{"compound": "NaCl-type zirconium monoarsenide", "method": "r²SCAN", "density [g/cm^3]": 6.78, "energy above the convex hull of competing phases [meV/atom]": 65, "cohesive energy per atom [eV atom⁻¹]": 5.55, "N(EF) [per eV per atom]": 0.50}
{"compound": "tetragonal Al₂Pd₅Y", "space_group": "I4/mmm", "method": "r²SCAN", "density [g/cm^3]": 8.92, "energy above the convex hull of competing phases [meV/atom]": -53, "cohesive energy per atom [eV atom⁻¹]": 4.93, "N(EF) [per eV per atom]": 0.24}
{"compound": "tetragonal Ti₄SiB", "space_group": "P4/nbm", "method": "r²SCAN", "density [g/cm^3]": 4.55, "energy above the convex hull of competing phases [meV/atom]": 107, "cohesive energy per atom [eV atom⁻¹]": 5.50, "N(EF) [per eV per atom]": 0.65}
{"compound": "Sr2Ni5Si3", "space_group": "P-3m1", "method": "r2SCAN+rVV10", "density [g/cm^3]": 5.54, "energy above the convex hull of competing phases [meV/atom]": 24, "cohesive energy per atom [eV atom⁻¹]": 4.81, "N(EF) [per eV per atom]": 0.50}
{"compound": "monoclinic NiTa₂Te₃", "space_group": "C2/m", "method": "r2SCAN+rVV10", "density [g/cm^3]": 9.52, "energy above the convex hull of competing phases [meV/atom]": 25, "cohesive energy per atom [eV atom⁻¹]": 5.23, "N(EF) [per eV per atom]": 0.51}
{"compound": "orthorhombic ThK₂O₃", "space_group": "Immm", "method": "PBE", "density [g/cm^3]": 5.37, "energy above the convex hull of competing phases [meV/atom]": 78, "cohesive energy per atom [eV atom⁻¹]": 5.41, "measured": "ThK2O3 (monoclinic, Li2TiO3 type, C2/c): density = 5.4 g/cm³ (experimental density)"}
{"compound": "tetragonal FeMnKAs₂", "space_group": "P4₂/mmc", "method": "r²SCAN", "density [g/cm^3]": 4.37, "cohesive energy per atom [eV atom⁻¹]": 3.41, "N(EF) [per eV per atom]": 0.14}
{"compound": "orthorhombic Mn₃Ba₄O₉", "space_group": "Imm2", "method": "r2SCAN+U", "density [g/cm^3]": 5.99, "energy above the convex hull of competing phases [meV/atom]": 21}